Calculated properties

According to r²SCAN, AgMn3Cr8S16 in R3m has a saturation magnetic polarisation J_s of 0.85 T and a P(E_F) of 100 %.